First-principles data

[r²SCAN] Al2IrNiCo2Mn2 (P-4m2): unit cell volume (Z = 1) = 98.00 Å³
[r2SCAN+rVV10] LaSr7Si16 (Cmmm): unit cell volume = 1082 Å³, number of atoms in the cell = 48
[SevenNet-0 (machine-learned potential)] BaSrTiNbO6 (Pmmm): unit cell volume = 133.9 Å³, number of formula units Z = 1
[r²SCAN] Be2Na2AsP (P4mm): unit cell volume = 98.70 Å³, number of formula units Z = 1
[HSE06] chalcopyrite CdGeAs2 (I-42d): unit cell volume = 405.0 Å³, number of formula units Z = 4, volume per atom = 25.31 Å³
[HSE06+D3] AlLuTe3 (R3m): unit cell volume (hexagonal axes, 15 atoms) = 456.8 Å³
[r2SCAN+U] PuMnAgO6 (P-31c): unit cell volume = 230.9 Å³, number of atoms in the cell = 18
[PET-MAD-S 1.6 (machine-learned potential)] InNb4Te4Se4 (F-43m): unit cell volume (Z = 4) = 1414 Å³
[r²SCAN] Al5InAs6 (C2): unit cell volume = 568.8 Å³, number of atoms in the cell = 24
[HSE06] Sn3Ge4C3 (Cm): unit cell volume (Z = 2) = 354.0 Å³, volume per atom = 17.70 Å³
[HISS] YAuAgGa (Imm2): unit cell volume = 156.6 Å³, number of formula units Z = 2
[PBEsol] AuCuLu2 (Fm-3m): unit cell volume = 318.9 Å³, number of atoms in the cell = 16
[PBE] Sn2Cu3Ag2Pd (Pm): unit cell volume = 132.5 Å³, number of formula units Z = 1
[r²SCAN] In3As2Sb (Cmc21): unit cell volume = 735.7 Å³, number of formula units Z = 4
[PBE] RbSbBrF3 (P-1): unit cell volume = 295.4 Å³, number of atoms in the cell = 12
[r²SCAN] cementite-type Fe3B: unit cell volume (Z = 4) = 159.0 Å³
[r2SCAN+U] WNbO4 (P2/c): unit cell volume = 142.2 Å³, number of formula units Z = 2, volume per atom = 11.85 Å³
[PET-OMat-S (machine-learned potential)] Hg6PbTe7 (R3m): unit cell volume (hexagonal axes, Z = 3) = 1619 Å³
[r²SCAN] AuAgCuPd (P4mm): unit cell volume = 61.04 Å³, number of atoms in the cell = 4
[mBEEF] Ga2Rh3Ca (P6/mmm): unit cell volume (6 atoms) = 101.8 Å³
[PBEsol] GaAl2As3 (Immm): unit cell volume (12 atoms) = 219.9 Å³
[PET-OMat-S (machine-learned potential)] Ti2Al5Ag (Amm2): unit cell volume = 257.0 Å³, number of formula units Z = 2
[PBEsol] WC-type VN: unit cell volume = 16.71 Å³, number of atoms in the cell = 2
[r²SCAN] Pt3Li2B (P4332): unit cell volume = 312.7 Å³, number of formula units Z = 4